Simulation summary

According to SCAN, YGa2 (P6/mmm) has a mean density of states in a window of roughly ±0.2 eV centred on E_F of 0.368 states/eV per atom and a mean carrier speed at the Fermi energy of 6.982 10⁵ m/s.

According to LDA, B2 ScAu has a mean density of states in a window of roughly ±0.2 eV centred on E_F of 0.782 states/eV per atom and a mean carrier speed at the Fermi energy of 5.115 10⁵ m/s.

At the LDA level, ZrWTe8 (P422) (+0.8% uniaxial strain along [110]) shows a mean density of states in a window of roughly ±0.2 eV centred on E_F of 0.277 states/eV per atom.

According to PBEsol, WRu2Al (#225) (remark: doubtful: the average over energy may be far from the value at the Fermi level itself, and can even change the other way) has a mean density of states in a window of roughly ±0.2 eV centred on E_F of 1.148 states/eV per atom.

At the PBEsol level, antiperovskite Sc3AlC (Pm-3m) shows a mean density of states in a window of roughly ±0.2 eV centred on E_F of 0.234 states/eV per atom, a modulus of rigidity (Hill average) of 87.76 GPa, an aggregate Young's modulus Y (VRH) of 206.5 GPa, an elastic stiffness c11 of 234.2 GPa, an elastic stiffness c12 of 42.47 GPa and an elastic stiffness c44 of 82.73 GPa.

According to SCAN, Zr3CrN4 (#221) (lattice parameters set to HfZr3N4 values) has a mean density of states in a window of roughly ±0.2 eV centred on E_F of 0.305 states/eV per atom, a spin polarization around the Fermi energy of 15.03 % and a maximum spin magnetic moment on a single atom of 3.351 μ_B.

According to PBE, NiPd (I41/amd) has a mean density of states in a window of roughly ±0.2 eV centred on E_F of 1.539 states/eV per atom, a mean carrier speed at the Fermi energy of 2.540 10⁵ m/s, a spin polarization around the Fermi energy of -79.29 % and a maximum spin magnetic moment on a single atom of 0.776 μ_B.

According to WC, the (110) face of potassium metal (K) (#229) (film thickness 18.7 Å) has a mean density of states in a window of roughly ±0.2 eV centred on E_F of 0.874 states/eV per atom.